Calculated properties

Rb2NaGaAs2 in Ibam / rev-vdW-DF2 / calculated density 3.93 g/cm3 / ΔE vs. competing phases -75 meV/atom
MgRhF₆ in No. 148 / DFT (r2SCAN) / calculated density 4.10 g/cm3 / ΔE vs. competing phases -45 meV/atom / E_coh 4.06 eV per atom